formula & symmetry & case & theory & result & experimental value \\
\hline
Mo2RuB2 & Pnnm & (110) surface, ending in Ru over Mo & r2SCAN & surface energy 3.04 J/m2 & - \\
Zr$_{2}$PNO$_{5}$F$_{6}$ & I4$_{1}$md & start: HSE06 & GW (G0W0@HSE06) & computed band gap 6.39 eV & - \\
Ca3LaGe2 & Pmc21 & - & r2SCAN & elastic constant (C44) 19.4 GPa; elastic constant (C55) 34.4 GPa; elastic constant (C66) 22.3 GPa & - \\
Zn$_{2}$SiO$_{4}$ & R-3 & - & DD-RSH-CAM & computed widest gap near the Fermi level 7.250 eV; computed gap between filled and empty levels 7.250 eV & band gap 5.4 eV (willemite) \\